First-principles data

self-consistent phonons (a learned potential corrected by r2SCAN+rVV10, on DFT's structure as the potential relaxed it when warm) run on K3Sb in P63/mmc, temperature: 600 finished: SCPH stabilisation temperature with a machine-learned force field corrected to the r2SCAN level = 0.0 K, degree of anharmonicity σ at 600 K from SCPH with a machine-learned potential corrected to r2SCAN, neglecting zero-point vibrations = 0.43
self-consistent phonons (a learned potential corrected by r2SCAN, on DFT's structure as the potential relaxed it when warm) run on PbBrCl (lead bromochloride) in P21/m, temperature: 300 finished: SCPH stabilisation temperature with a machine-learned force field corrected to the r2SCAN level = 0.0 K